Simulation summary

potassium manganese plutonium bromide KMnPuBr6 (P-31c) by r²SCAN+U => unit cell volume 644.8 Å³, number of formula units Z 2, volume per atom 35.82 Å³